We ran r2SCAN on Zr4RhZn (P4/mmm) and found that its D(EF) is 0.67 per eV per atom.
We ran r²SCAN+rVV10 on Hf2AsS2 (R-3m) and found that its D(EF) is 0.32 per eV per atom.
We ran r2SCAN on Zr5Mn4Ni intermetallic (P4/mmm) and found that its D(EF) is 0.70 per eV per atom.
When Hf3Co6P5 (hafnium cobalt phosphide) (Pmmn) is calculated with r2SCAN, the D(EF) is 0.46 per eV per atom.
When La5ZnSn3 (P63/mcm) is calculated with r2SCAN, the D(EF) is 0.73 per eV per atom.
When CsK2(CO3)2 (C2/m) is calculated with r2SCAN, the D(EF) is 0.64 per eV per atom.
When Ca2Zn3InAl4 intermetallic (P-4m2) is calculated with r2SCAN, the D(EF) is 0.28 per eV per atom.
We ran r2SCAN on TiV2Ga2 intermetallic (P4/mbm) and found that its D(EF) is 0.49 per eV per atom.
We ran r2SCAN on Sc2P (Pnma) and found that its D(EF) is 0.67 per eV per atom.
When Ca2ScRh5B2 (P4/mbm) is calculated with r2SCAN, the D(EF) is 0.36 per eV per atom.
We ran r2SCAN on Sc3IrGa3Ge2 (P-62m) and found that its D(EF) is 0.24 per eV per atom.
When CoNi2Pt intermetallic (Cm) is calculated with r2SCAN, the D(EF) is 0.99 per eV per atom.